{"compound": "triclinic TlLaSn₂Cl₈", "space_group": "P1̄, triclinic", "method": "r2SCAN+rVV10", "number of 5s electrons per tin atom in filled states": 1.9, "tin 5s band centre (filled states only, valence band top at zero) [eV]": -4.21, "number of 5p electrons per tin atom in filled states": 1.4, "number of 3p electrons per chlorine atom in filled states": 5.4, "chlorine 3p band centre (filled states only, valence band top at zero) [eV]": -2.20}
{"compound": "Mg2Ga2Te5", "space_group": "P-3m1", "method": "r2SCAN+rVV10", "number of 4s electrons per gallium atom in filled states": 1.2, "gallium 4s band centre (filled states only, valence band top at zero) [eV]": -7.36, "number of 4p electrons per gallium atom in filled states": 1.8, "number of 5s electrons per tellurium atom in filled states": 1.8, "tellurium 5s band centre (filled states only, valence band top at zero) [eV]": -11.07, "number of 5p electrons per tellurium atom in filled states": 4.7}
{"compound": "tetragonal Ac₅GaTe₈", "space_group": "I4̄, tetragonal", "method": "r2SCAN+rVV10", "number of 5s electrons per tellurium atom in filled states": 1.6, "tellurium 5s band centre (filled states only, valence band top at zero) [eV]": -10.30, "number of 5p electrons per tellurium atom in filled states": 4.4, "tellurium 5p band centre (filled states only, valence band top at zero) [eV]": -1.95}
{"compound": "NaBaNdSi3O9", "space_group": "P212121", "method": "r2SCAN", "number of 5p electrons per barium atom in filled states": 5.9, "barium 5p band centre (filled states only, valence band top at zero) [eV]": -9.71, "number of 5d electrons per neodymium atom in filled states": 1.2, "neodymium 5d band centre (filled states only, valence band top at zero) [eV]": -2.41, "number of 3p electrons per silicon atom in filled states": 0.9, "silicon 3p band centre (filled states only, valence band top at zero) [eV]": -3.89}
{"compound": "hexagonal LaAu₂Al₃", "space_group": "P6/mmm, hexagonal", "method": "r2SCAN", "number of 5d electrons per lanthanum atom in filled states": 2.2, "mean energy of the filled lanthanum 5d states measured from the Fermi level [eV]": -2.68, "number of 4f electrons per lanthanum atom in filled states": 0.2, "mean energy of the filled lanthanum 4f states measured from the Fermi level [eV]": -1.97, "number of 5d electrons per gold atom in filled states": 9.5, "mean energy of the filled gold 5d states measured from the Fermi level [eV]": -5.79}
{"compound": "Cs2FeI4", "space_group": "P21/m", "method": "r2SCAN+U+rVV10", "number of 5p electrons per cesium atom in filled states": 6.0, "cesium 5p band centre (filled states only, valence band top at zero) [eV]": -7.48, "number of 3d electrons per iron atom in filled states": 6.3, "iron 3d band centre (filled states only, valence band top at zero) [eV]": -3.75, "number of 5p electrons per iodine atom in filled states": 5.6, "iodine 5p band centre (filled states only, valence band top at zero) [eV]": -1.29}
{"compound": "Ir3InGa2", "space_group": "P4/mmm", "method": "r2SCAN", "number of 5d electrons per iridium atom in filled states": 8.1, "mean energy of the filled iridium 5d states measured from the Fermi level [eV]": -3.02, "number of 5s electrons per indium atom in filled states": 0.9, "mean energy of the filled indium 5s states measured from the Fermi level [eV]": -7.36, "number of 5p electrons per indium atom in filled states": 2.1, "mean energy of the filled indium 5p states measured from the Fermi level [eV]": -4.72}
{"compound": "monoclinic Cs₂(OH)I", "space_group": "P2₁/m, monoclinic", "method": "r2SCAN+rVV10", "number of 5p electrons per cesium atom in filled states": 6.0, "cesium 5p band centre (filled states only, valence band top at zero) [eV]": -7.06, "number of 2p electrons per oxygen atom in filled states": 5.3, "oxygen 2p band centre (filled states only, valence band top at zero) [eV]": -1.08, "number of 1s electrons per hydrogen atom in filled states": 0.3, "hydrogen 1s band centre (filled states only, valence band top at zero) [eV]": -3.80}
{"compound": "L10 CoPt", "method": "r2SCAN", "number of 3d electrons per cobalt atom in filled states": 7.6, "mean energy of the filled cobalt 3d states measured from the Fermi level [eV]": -2.76, "number of 5d electrons per platinum atom in filled states": 9.0, "mean energy of the filled platinum 5d states measured from the Fermi level [eV]": -3.81}
{"compound": "Cs2PbF6", "space_group": "P-3m1", "method": "r2SCAN", "number of 5p electrons per cesium atom in filled states": 5.9, "cesium 5p band centre (filled states only, valence band top at zero) [eV]": -3.76, "number of 6s electrons per lead atom in filled states": 0.8, "lead 6s band centre (filled states only, valence band top at zero) [eV]": -5.42, "number of 6p electrons per lead atom in filled states": 0.7, "lead 6p band centre (filled states only, valence band top at zero) [eV]": -2.16}
{"compound": "orthorhombic MoFeP", "space_group": "Pnma, orthorhombic", "method": "r2SCAN", "number of 4d electrons per molybdenum atom in filled states": 5.4, "mean energy of the filled molybdenum 4d states measured from the Fermi level [eV]": -3.21, "number of 3d electrons per iron atom in filled states": 7.0, "mean energy of the filled iron 3d states measured from the Fermi level [eV]": -2.13, "number of 3p electrons per phosphorus atom in filled states": 3.5, "mean energy of the filled phosphorus 3p states measured from the Fermi level [eV]": -5.79}
{"compound": "La2SiO4I2", "space_group": "P-1", "method": "r2SCAN+rVV10", "number of 5d electrons per lanthanum atom in filled states": 1.2, "lanthanum 5d band centre (filled states only, valence band top at zero) [eV]": -3.37, "number of 4f electrons per lanthanum atom in filled states": 0.2, "lanthanum 4f band centre (filled states only, valence band top at zero) [eV]": -2.49, "number of 3p electrons per silicon atom in filled states": 0.8, "silicon 3p band centre (filled states only, valence band top at zero) [eV]": -5.22}
{"compound": "cubic CaMgInGa", "space_group": "F4̄3m, cubic", "method": "r2SCAN", "number of 5s electrons per indium atom in filled states": 1.5, "mean energy of the filled indium 5s states measured from the Fermi level [eV]": -5.48, "number of 5p electrons per indium atom in filled states": 2.8, "mean energy of the filled indium 5p states measured from the Fermi level [eV]": -2.23, "number of 4s electrons per gallium atom in filled states": 1.6, "mean energy of the filled gallium 4s states measured from the Fermi level [eV]": -5.80}
{"compound": "monoclinic Mo₄Rh₂Ir₃", "space_group": "C2/m, monoclinic", "method": "r2SCAN", "number of 4d electrons per molybdenum atom in filled states": 5.1, "mean energy of the filled molybdenum 4d states measured from the Fermi level [eV]": -3.02, "number of 4d electrons per rhodium atom in filled states": 8.2, "mean energy of the filled rhodium 4d states measured from the Fermi level [eV]": -3.27, "number of 5d electrons per iridium atom in filled states": 7.8, "mean energy of the filled iridium 5d states measured from the Fermi level [eV]": -3.60}
{"compound": "triclinic Hf₃Ni₇", "space_group": "P1̄, triclinic", "method": "r2SCAN", "number of 5d electrons per hafnium atom in filled states": 3.2, "mean energy of the filled hafnium 5d states measured from the Fermi level [eV]": -2.97, "number of 3d electrons per nickel atom in filled states": 8.8, "mean energy of the filled nickel 3d states measured from the Fermi level [eV]": -2.13}
{"compound": "tetragonal Cs₄Au₂Te", "space_group": "I4̄2d, tetragonal", "method": "r2SCAN", "number of 5p electrons per tellurium atom in filled states": 5.3, "tellurium 5p band centre (filled states only, valence band top at zero) [eV]": -0.15}